Simulation summary

[BEEF-vdW] YCu4 (001) surface [I4/mmm], thickness t = 4.4 Å: calculated bandgap = 0.00 eV
[r2SCAN+rVV10] C6H6N4O3Pb [P21/c]: b-axis hole effective mass = 1.2 m₀, effective hole mass along the crystallographic c axis = 3.1 m₀, effective mass of holes normal to the (100) plane = 50 m₀
[r²SCAN] γ′-Cu3Al, Ga in dilute solid solution (remark: it replaces Al; with a chemical potential of -0.69 eV for the replaced atom): dissolution energy from the elemental solute = -0.28 eV
[r²SCAN] Mn3GeC [I4/mcm]: F_vib(50 K) = 53 meV atom⁻¹, F_vib(100 K) = 51 meV atom⁻¹, F_vib(200 K) = 40 meV atom⁻¹, F_vib(298 K) = 20 meV atom⁻¹, F_vib(600 K) = -80 meV atom⁻¹, F_vib(1000 K) = -270 meV atom⁻¹
[HSE] AgZnPO4 [I-4]: calculated largest spacing between adjacent energy levels near the Fermi level = 3.776 eV, calculated HOMO-LUMO energy gap ΔEHL = 3.776 eV
[PET-OMAD-S (machine-learned potential)] Hf4PtPd [P4/mmm], uniaxial [001] strain of +2.4%, laterally clamped (remark: without LO-TO splitting): highest Γ-point phonon frequency = 163 cm^-1
[r2SCAN+rVV10] SrS2 (112) [I4/mcm] on an InGaO3 (0001) [P63/mmc] substrate: ideal work of separation (W_sep) = 1.13 J/m2, shortest nearest-neighbor distance across the interface = 2.34 angstrom, interface dipole = -1.26 eV
[r2SCAN+U] Mn2AlO6 [P-31m]: bare Drude plasma energy = 1.28 eV, lowest of the three principal unscreened plasma energies = 1.11 eV, energy of the lowest-lying plasmon = 9.31 eV, solar absorptance of an opaque sample = 76 %, T_lum (film thickness 10 nm) = 77 %, hyperbolic spectral bandwidth Δ(ħω) = 0.00 eV
[a photovoltaic cell's simulation (drift-diffusion, with HSE06's gap and AMSET on r2SCAN's bands)] Cd4BeTe5 [I-4]: power conversion efficiency under lamp illumination = 30.3 %, FF (lamp illumination) = 78 %, Jsc/Pin under the lamp = 463 mA/W, open-circuit photovoltage under lamp light = 0.84 V
[r²SCAN] Sc2PdS [Cmcm]: lightness in the CIE L*a*b* color space = 69, a* coordinate in CIELAB color space = 12, b* (CIELAB color) = 2, colour coordinate C* (CIELAB) = 13
[r²SCAN] HfTi3Ge2Si6 [C2], Al incorporated on the Ge sublattice (AlGe) (10-fold site), on 1 of 6 sublattice sites: density of states within about 0.4 eV of the Fermi energy = 0.351 states/eV per atom
[r²SCAN] Hf2IrZn [P21/m]: Hf–Ir nearest-neighbor distance = 2.66 angstrom, Ir–Zn nearest-neighbor distance = 2.76 angstrom
[r2SCAN+rVV10] RbCdP [P63/mmc]: calculated bandgap = 0.66 eV
[r2SCAN+U] V2O3 [C2/c], neutral vacant vanadium site (Va_V), V-rich regime: formation enthalpy = 4.01 eV
[r²SCAN] ScTa4Fe5 [P4/mmm]: incompressibility = 174 GPa
[HSE06 with spin–orbit coupling] GeSe2 [Ibam]: σ/τ at zero doping and T = 900 K = 0.00012 ×10¹⁸ per Ω m s
[HSE] SrCa3V4O12 [Pm]: electronic dielectric constant = 5.80, refractive index n = 2.41, linear birefringence = 0.119, reflectivity below the band gap = 0.171, electronic polarizability = 32.2 Å³ per formula unit
[rSCAN] BaScTi2O6 [P4/mmm]: calculated bandgap = 0.00 eV
[r2SCAN+rVV10] K3Er3NpS8 [R-3m]: spacing between the uppermost valence band and the next one of like spin = 0.02 eV
[GGA-PBEsol] EuNbO4 [C2/c], Ti incorporated on the Eu sublattice (TiEu), on 1 of 4 sublattice sites: density of states within about 0.4 eV of the Fermi energy = 0.841 states/eV per atom, spin polarization near the Fermi level = 99.99 %, net magnetic moment of the simulation cell (spin only) = 19 μB, highest spin magnetic moment among all atomic sites = 6.263 μB
[r2SCAN with HSE06 band edges] GaAl2As3 [Cc], vacant As site (VAs), site at 0.37 0.42 0.12, multiplicity 4, Wyckoff letter a (remark: further charges may be stable): unpaired electron count at charge +3 = 0.00, unpaired electron count at charge +1 = 0.00, unpaired electron count at charge 0 = 1, unpaired electron count at charge -1 = 0.00, unpaired electron count at charge -2 = 1, unpaired electron count at charge -3 = 0.00
[r2SCAN shifted to the HSE06 gap] La2MgZrO6 [R-3]: E_onset (direct absorption, α = 1/μm) = 6.12 eV, calculated onset energy in excess of the band gap Eg = 0.08 eV, E_onset (direct absorption, α = 10/μm) = 6.36 eV, direct absorption coefficient at 589 nm = 0.00 per μm, maximum theoretical PV efficiency for a 0.5-micrometer-thick absorber (direct absorption only) = 0.0 %
[r2SCAN+rVV10] Fm-3m RbF(100) on I4/mmm SrO2(001): ideal work of separation (W_sep) = 0.326 J/m2, shortest nearest-neighbor distance across the interface = 2.47 angstrom, interface dipole = -0.864 eV
[r2SCAN+rVV10] Rb7O2Cl3 [I4/mmm]: in-plane (ab) hole effective mass = 0.97 m₀